First-principles data

r²SCAN gives Y2Mn3Al9 in #63 a DOS at the Fermi level of 0.32 per eV per atom.

r²SCAN gives PuMnGe in P63/mmc a DOS at the Fermi level of 1.37 per eV per atom.

r²SCAN predicts that Y5Ni2As in #140 has a DOS at the Fermi level of 0.78 per eV per atom.

r2SCAN+rVV10 predicts that Ba2TiAs2 in #72 has a DOS at the Fermi level of 0.58 per eV per atom.

r²SCAN gives Ho2CdGe2 in #127 a DOS at the Fermi level of 0.28 per eV per atom.

r²SCAN predicts that Sc3Ag2Al4 in #12 has a DOS at the Fermi level of 0.61 per eV per atom.

r²SCAN predicts that SrNiPt2Ga4 in R-3m has a DOS at the Fermi level of 0.31 per eV per atom.

r²SCAN gives Sr3Pd3Cu in #12 a DOS at the Fermi level of 0.30 per eV per atom.

r²SCAN predicts that Na3Mn2ScSe6 in #12 has a DOS at the Fermi level of 0.38 per eV per atom.

r²SCAN gives MnNi4Cu in #11 a DOS at the Fermi level of 0.70 per eV per atom.

r²SCAN gives Ba2AuIn in #11 a DOS at the Fermi level of 0.34 per eV per atom.

r²SCAN predicts that NiPd12Pt3 in #123 has a DOS at the Fermi level of 1.30 per eV per atom.

r²SCAN predicts that Ti2TaPd in #123 has a DOS at the Fermi level of 0.81 per eV per atom.

r²SCAN predicts that La2PdAu in #26 has a DOS at the Fermi level of 0.84 per eV per atom.

r2SCAN+U gives BaAgCu2F8 in #82 a DOS at the Fermi level of 0.35 per eV per atom.

r²SCAN gives TaRuOsAl in F-43m a DOS at the Fermi level of 0.018 per eV per atom.

r²SCAN gives Zr3Zn2In in P4/mmm a DOS at the Fermi level of 0.73 per eV per atom.

r²SCAN predicts that DyZnAl in #194 has a DOS at the Fermi level of 0.61 per eV per atom.

r²SCAN predicts that ScCr2B6 in #71 has a DOS at the Fermi level of 0.36 per eV per atom.

r²SCAN predicts that Ca2RhPt3Ge4 in #115 has a DOS at the Fermi level of 0.34 per eV per atom.

r²SCAN gives SrAg2Zn9 in #166 a DOS at the Fermi level of 0.21 per eV per atom.

r²SCAN predicts that TbNiIn2 in Cmcm has a DOS at the Fermi level of 0.43 per eV per atom.

r²SCAN gives NbCrMn in #74 a DOS at the Fermi level of 1.05 per eV per atom.

r²SCAN predicts that Fe6Ga5 in #12 has a DOS at the Fermi level of 0.41 per eV per atom.

r²SCAN gives Co2Pt in #8 a DOS at the Fermi level of 0.79 per eV per atom.

r²SCAN predicts that NiPd2Pt in #123 has a DOS at the Fermi level of 1.32 per eV per atom.

r²SCAN predicts that Y5Co3 in I4/mcm has a DOS at the Fermi level of 0.63 per eV per atom.

r²SCAN predicts that Th3Au2Si4 in #12 has a DOS at the Fermi level of 0.26 per eV per atom.

r²SCAN gives Hf3MnCo8 in #160 a DOS at the Fermi level of 0.87 per eV per atom.

r2SCAN+rVV10 gives NiFeTe2 in #115 a DOS at the Fermi level of 0.82 per eV per atom.

r²SCAN predicts that In5GaSn4 in #123 has a DOS at the Fermi level of 0.50 per eV per atom.

r²SCAN gives Sc2NiPt3Ga2 in #156 a DOS at the Fermi level of 0.62 per eV per atom.